Computed values

Compound, Symmetry, Functional, Calculated direct band gap [eV]
GaAl3N3P, Cm, DFT-HSE06, 0.684